Task: estimate the r²SCAN + spin-orbit coupling result for Sb₂SiTe₄ (R-3m) (remark: The undoped crystal's own electrons and holes change the coefficient by 10 μV/K or more up to 10¹⁸ per cm³ at 300 K, up to 10¹⁹ at 600 K and up to 10²⁰ at 900 K, and the second set's often at heavier doping and lower temperature too. Those values hang on the gap, and on giving electrons and holes the same relaxation time. r2SCAN usually makes a gap too narrow. HSE06 gives these bands a gap of 0.13 eV).
Answer: Seebeck coefficient S of the undoped material at 300 K 52 uV/K and Seebeck coefficient S of the undoped material at 600 K 71 uV/K

Task: estimate the DFT-PBEsol result for Zr₂Ni₂GaSb (I-42d).
Answer: Hill shear modulus 80.08 GPa, VRH Young's modulus 201.6 GPa, second-order elastic constant C11 257.8 GPa, second-order elastic constant C12 81.15 GPa, second-order elastic constant C13 80.40 GPa and second-order elastic constant C33 253.5 GPa

Task: estimate the r²SCAN + spin-orbit coupling result for holes in Mg2Rh5BeB2 (P4/mbm) (remark: The undoped crystal's own electrons and holes change the coefficient by 10 μV/K or more up to 10²¹ per cm³ at 300 K, up to 10²¹ at 600 K and up to 10²¹ at 900 K, and the second set's often at heavier doping and lower temperature too. Those values hang on the overlap, and on giving electrons and holes the same relaxation time. r2SCAN can close a real gap).
Answer: maximum power factor divided by relaxation time at 300 K 0.072 ×10¹⁰ W/(m K² s), maximum power factor divided by relaxation time at 600 K 0.62 ×10¹⁰ W/(m K² s) and maximum power factor divided by relaxation time at 900 K 2.1 ×10¹⁰ W/(m K² s)

Task: estimate the r²SCAN+rVV10 with HSE06 band edges result for the point defect Ba_Rb in RbTi₂Br₉ (P2/c) (atomic chemical potentials pinned by the products of host decomposition).
Answer: formation energy in the +1 charge state with the Fermi level at the valence band maximum -1.39 eV and formation energy in the 0 charge state with the Fermi level at the valence band maximum 0.50 eV

Task: estimate the DFT-r2SCAN result for RhIrTaO6 (P42nm).
Answer: modulus of rigidity (G) 94.4 GPa, elastic modulus 253 GPa, Poisson ratio (ν) 0.34, density 9.56 g cm⁻³, bulk modulus −V(∂P/∂V) 265 GPa and universal anisotropy factor AU 2.4

Q: What does r²SCAN+rVV10 give for La₂CoGaBi (P4/mmm)?
A: The absorptive part of the interband relative permittivity at 3 eV is 18 and the absorptive part of the interband relative permittivity at 5 eV is 8.0.

Task: estimate the DFT-HSE06 result for Cd on In's site next to Cd on In's site in zinc-blende InP (F-43m).
Answer: binding energy (> 0 is attractive) for (Cd_In-Cd_In)⁻ from Cd_In⁻ + Cd_In⁻ + h⁺ 0.05 eV and binding energy (> 0 is attractive) for (Cd_In-Cd_In)²⁻ from Cd_In⁻ + Cd_In⁻ -0.30 eV

Q: What does r²SCAN shifted to the HSE06 gap give for BaSeO4 (P21/c)?
A: The refractive index along the b axis at 589 nm is 1.71, the index of refraction at 589 nm for light polarized perpendicular to the ab-plane is 1.72 and the index of refraction along a at a wavelength of 589 nm is 1.74.